Calculated properties

Crystal; Symmetry; Functional; Worst-axis ρ_0λ [×10⁻¹⁶ Ω m²]
Mg2PtGe2; C2/m; DFT (r2SCAN); 33.4
strontium lanthanum yttrium telluride SrLa3Y2Te6; C2/m; r2SCAN+rVV10; 26.4
Au2RhIn; P4/mmm; DFT (r2SCAN); 45.5
Ti4Ru5Al; P4/mmm; DFT (r2SCAN); 34.6